First-principles data

When Sr3Zn4 in Cmcm is calculated with r2SCAN, the ΔE_f is -0.2 eV atom⁻¹. When La3TiO4Cl5 in Pnma (under biaxial strain of -3% in the (100) plane) is calculated with HSE06, the electron effective mass is 2.00 m0. We ran r²SCAN+U on Ba2VF6 in P21/c and found that its net magnetic moment μ is 0.3 μB per atom. When GeSeS in I41/acd is calculated with r²SCAN+rVV10, the B_0 is 18 GPa. We ran rVV10 on a sheet of CdI2 in R-3m (4 layers) and found that its VBM depth below vacuum is 6.4 eV. When alpha-CsCl in Pm-3m is calculated with r²SCAN+rVV10, the shear modulus G is 12.9 GPa, the Young's modulus (Y) is 32.2 GPa, the Poisson's ratio σ is 0.25, the crystal density is 4.10 g/cm^3, the bulk modulus of elasticity is 21.2 GPa and the universal anisotropy index A^U is 0.05. As measured, it has a shear modulus of 10 GPa (cubic, 293 K, polycrystal average from single-crystal data), a Young's modulus of 25 GPa (cubic, polycrystal, 293 K), a Poisson's ratio of 0.27 (cubic, polycrystal, 293 K), a density of 3.988 g/cm³ (CsCl type) and a bulk modulus of 18 GPa (cubic, polycrystal, 293 K). When HfFeBC in P4/nmm (+1.5% biaxial strain in the (001) plane) is calculated with r2SCAN (remark: not the ground state), the theoretical bandgap is 0.0 eV. When SrAgZnGe2 in I-4m2 is calculated with r2SCAN, the mean imaginary dielectric constant ε₂ due to interband transitions at wavelengths of 800 to 2500 nm is 13. When V4GeC2P in P-6m2 is calculated with r2SCAN, the bulk resistivity times mean free path along the axis where the product is largest is 12.1 ×10⁻¹⁶ Ω m². When GdIr3Pt2 in P6/mmm is calculated with HSE06, the density of states N(E) averaged over approximately E_F ± 0.2 eV is 0.528 states/eV per atom, the spin polarization near the Fermi level is 4.09 %, the Hill shear modulus is 108.9 GPa, the VRH Young's modulus is 283.9 GPa, the C11 is 362.9 GPa and the C12 is 188.7 GPa. When ZrWSe2Te2 in P2/m is calculated with r²SCAN+rVV10, the frequency of the lowest Γ-point optical mode (negative values denote imaginary frequencies) is 62.21 cm-1. When Li3Ru2O6 in C2/m is calculated with r2SCAN, the net magnetic moment μ is 0.0 μB per atom. When Fe3Ni2Pd in Cmmm is calculated with r²SCAN with spin–orbit coupling, the Ni orbital moment for magnetization along the c axis is 0.040 μB and the orbital moment of Ni for a-axis magnetisation is 0.042 μB. When Ca3Au3Zn2 in Cmcm is calculated with r2SCAN, the main component V_zz of the EFG tensor at Zn is 3.11 ×10²¹ V/m², the asymmetry parameter of the electric field gradient at Zn is 0.03, the Zn quadrupolar coupling magnitude is 9.18 MHz and the highest NQR transition frequency for Zn is 2.75 MHz. When C4H10INO in P21/c is calculated with r²SCAN+rVV10, the effective mass of holes normal to the (100) plane is 8.6 m0, the hole eff. mass (b direction) is 22 m0 and the hole effective mass along [001] is 40 m0. We ran r2SCAN on Ba3Sr4Au2 in C2/m and found that its N_5d(E_F) of Ba in states/(eV·Ba atom) is 0.89, its N_4d(E_F) of Sr in states/(eV·Sr atom) is 0.51 and its N_5d(E_F) of Au in states/(eV·Au atom) is 0.021. We ran r²SCAN with spin–orbit coupling on p-type conduction in Al2O3 in C2/m and found that its maximum power factor per unit relaxation time (PF/τ) at 300 K is 15 ×10¹⁰ W/(m K² s), its maximum power factor per unit relaxation time (PF/τ) at 600 K is 21 ×10¹⁰ W/(m K² s) and its maximum power factor per unit relaxation time (PF/τ) at 900 K is 22 ×10¹⁰ W/(m K² s). We ran r2SCAN on LaYInGa in F-43m and found that its DOS at the Fermi level is 0.45 per eV per atom. When a Cl vacancy defect (Vac(Cl)) in Rb2PtCl6 in Fm-3m is calculated with r²SCAN+rVV10 with HSE06 band edges, the number of unpaired electrons in the +1 charge state is 0.00, the number of unpaired electrons in the 0 charge state is 1 and the number of unpaired electrons in the -1 charge state is 0.00. We ran r²SCAN+rVV10 on amorphous Si68C22O10 at 2.239 g/cm³ (remark: a learned potential made the glass) and found that its pressure (p) is -6.2 GPa. We ran PBEsol on NbO-type WN (under biaxial strain of -2% in the (001) plane) and found that its room-temperature resistivity is 15 μΩ-cm. When P4/mbm Nb3Si2(100) on Im-3m Fe(110), fit 2 is calculated with r²SCAN+rVV10, the ideal work of separation (W_sep) is 4.27 J m⁻², the shortest interatomic distance across the interface is 2.25 Å and the interfacial contact potential is -1.55 eV. When MnSb2F12 in P-1 is calculated with r²SCAN+U+rVV10, the theoretical bandgap is 3.5 eV. When 1L ZrSe2 supported on Ta2Se is calculated with r²SCAN+rVV10 with HSE06 band edges (remark: this method failed a lab check: a barrier's change between two contacts, against spectra), the electron injection barrier is 0.205 eV and the hole injection barrier is 0.837 eV.